First-principles data

At the r2SCAN+rVV10 level, Ca4SbTe2I (I4/mmm) shows a unit cell volume of 520.3 Å³, a number of formula units Z of 2 and a volume per atom of 32.52 Å³.
According to GGA-PBEsol, CsKS (P4/nmm) has a volume of the conventional unit cell of 208.2 Å³ and a number of atoms in the cell of 6.